DFT results

wurtzite silicon carbide, +4.5% biaxial strain in the (10-10) plane, other dimensions held / PBEsol / energy relative to the unstrained cell: 68.34 meV/atom / mean in-plane stress, positive in tension: 21.69 GPa
AlAsInP (P3m1, No. 156), +1.5% biaxial strain in the (0001) plane, other dimensions held / AM05 / energy relative to the unstrained cell: 5.315 meV/atom / mean in-plane stress, positive in tension: 2.323 GPa
CoFe2Ni2 (R-3m, No. 166), -0.75% biaxial strain in the (0001) plane / MEAM (force field) / energy relative to the unstrained cell: 1.428 meV/atom / mean in-plane stress, positive in tension: -2.720 GPa
wurtzite magnesium oxide, +3% biaxial strain in the (11-20) plane / PET-OMat-S (machine-learned potential) / energy relative to the unstrained cell: 11.82 meV/atom / mean in-plane stress, positive in tension: 5.349 GPa